Formula, Symmetry, Method, Result
HgScPuO6, "P-31c, no. 163", r2SCAN meta-GGA, Pu spin moment magnitude (with SOC) 1.06 μB
TiCoIrGa, "F-43m, no. 216", r2SCAN meta-GGA, Co spin moment magnitude (with SOC) 1.47 μB
Mn2WGa, Fm-3m, r2SCAN meta-GGA, Mn spin moment magnitude (with SOC) 3.25 μB; W spin moment magnitude (with SOC) 0.91 μB; net spin moment μS from a spin-orbit calculation 5.29 μB per formula unit
EuZn2Sn2, P21/m, r2SCAN meta-GGA, Eu spin moment magnitude (with SOC) 6.88 μB
HgMnGeS3, "Cmcm, no. 63", r2SCAN meta-GGA, Mn spin moment magnitude (with SOC) 3.53 μB
NaSr2NpTe4, "P2/m, no. 10", r2SCAN+rVV10, Np spin moment magnitude (with SOC) 3.72 μB
Hf2CoSi2, "C2/m, no. 12", r2SCAN meta-GGA, Co spin moment magnitude (with SOC) 0.81 μB
MnHfTaO6, "P42nm, no. 102", r2SCAN+U, Mn spin moment magnitude (with SOC) 3.41 μB